Simulation summary

According to DFT (r2SCAN), Hf3ON2 in R-3m has a unit-cell volume (hexagonal axes) of 210.6 Å³, a number of formula units Z of 3 and a volume per atom of 11.70 Å³.
According to DFT (PBE), GaAlAsBi in Pmm2 has a unit-cell volume of 112.9 Å³ and a number of formula units Z of 1.
At the DFT (r2SCAN) level, LaOI in P4/nmm shows a unit cell volume (6 atoms) of 165.7 Å³.
At the r2SCAN+rVV10 level, NaGeP in R3m shows a unit cell volume (hexagonal axes, 9 atoms) of 191.5 Å³.
According to hybrid DFT (HSE06), Ca3CdO2S2 in Pmm2 has a cell volume of 150.0 Å³, a number of atoms in the cell of 8 and a volume per atom of 18.75 Å³.
At the PET-MAD-S 1.6 (machine-learned potential) level, bcc Pd shows a volume of the unit cell (2 atoms) of 30.10 Å³ and a volume per atom of 15.05 Å³.
According to DFT (r2SCAN), Mo₁₀As₇ in Pm has a cell volume of 295.1 Å³, a number of formula units Z of 1 and a volume per atom of 17.36 Å³.
At the DFT (PBE) level, SrCuF4 in I4/mcm shows a unit cell volume (24 atoms) of 355.7 Å³ and a volume per atom of 14.82 Å³.